Computed values

crystal	space group	method	remark	result
CaMnF₆	No. 12	vdW-DF-cx	other calculations of this phase find no net moment	net magnetic moment 3.00 μB per formula unit
zircon-type calcium chromate	-	r2SCAN meta-GGA	-	net magnetic moment 0.00 μB/formula unit
Zr₅InSb₂	No. 140	r2SCAN+rVV10	-	magnetic moment 0.00 μB per formula unit
Ce₂BeS₄	No. 11	r2SCAN meta-GGA	-	magnetic moment 0.00 μB per formula unit
Fe₂CoPtB₂	No. 42	DFT (PBEsol)	another spin order may be lower	total spin moment 5.23 μB/formula unit
RuIr₂Co	No. 123	BLYP	doubtful	total spin moment per formula unit 1.23 μB
LuPd₂Al	No. 63	r2SCAN meta-GGA	-	net magnetic moment 0.00 μB per formula unit
Co₂Ni₄Pd₃	No. 12	r2SCAN meta-GGA	-	magnetic moment 7.96 μB per formula unit
Lu2FeGe3	P63/mmc	DFT (PBE)	another spin order may be lower	magnetic moment per formula unit 1.42 μB
Al₂Si₂O₇	No. 15	r2SCAN+rVV10	-	magnetic moment per formula unit 0.00 μB
KBi₂CuS₄	No. 36	r2SCAN+D3	-	net magnetic moment 0.00 μB per formula unit
Mn₃Ta₂O₈	No. 88	r2SCAN+U	-	net magnetic moment 0.00 μB per formula unit